Crystal; Symmetry; Method; Result
Be3HgS2Se2; No. 42; optPBE-vdW; "volume of the conventional unit cell 600.8 Å³; number of formula units Z 4"
intermetallic LuNi5; No. 191; DFT-r2SCAN; "unit-cell volume 77.46 Å³; number of formula units Z 1"
SnZrGe2Se8; No. 25; PBE+D3(BJ); volume of the unit cell (12 atoms) 286.6 Å³
CdHgTe2; P-4m2; DFT-PBE; "unit cell volume 146.2 Å³; number of atoms in the cell 4"